DFT results

1. orthorhombic SnO [No. 31]: rVV10 unit cell volume 78.36 Å³, number of formula units Z 2, volume per atom 19.59 Å³
2. tetragonal Cu2Bi2O2SSe [No. 99]: MACE-MPA-0+D3(BJ) (machine-learned potential) unit cell volume 130.9 Å³, number of atoms in the cell 8
3. tetragonal KCoO2 [No. 129]: HSE06 (remark: not the ground state) unit cell volume 115.9 Å³, number of atoms in the cell 8
4. cubic K3Ca4F12 [No. 204]: r2SCAN unit cell volume 679.4 Å³, number of atoms in the cell 38
5. rhombohedral Cd3Hg2S4Se [No. 160]: MACE-MPA-0 (machine-learned potential) unit cell volume (hexagonal axes) 822.1 Å³, number of atoms in the cell 30, volume per atom 27.40 Å³
6. CsCl-type TiRh: r2SCAN unit cell volume (Z = 1) 29.51 Å³
7. trigonal Sn3CdO4 [No. 156]: rev-vdW-DF2 unit cell volume (Z = 2) 295.8 Å³
8. SnZn4O5 [R3m]: PBE unit cell volume (hexagonal axes, 30 atoms) 405.3 Å³, volume per atom 13.51 Å³
9. orthorhombic YMg7Zn5 [No. 44]: r2SCAN unit cell volume (26 atoms) 493.0 Å³
10. monoclinic Sr2PbSnO6 [No. 12]: PBEsol unit cell volume 289.3 Å³, number of atoms in the cell 20, volume per atom 14.46 Å³
11. tetragonal CaNiZnGe2 [No. 119]: r2SCAN unit cell volume 173.3 Å³, number of atoms in the cell 10
12. tetragonal CdHg2ZnTe4 [No. 115]: LDA unit cell volume 252.4 Å³, number of atoms in the cell 8, volume per atom 31.55 Å³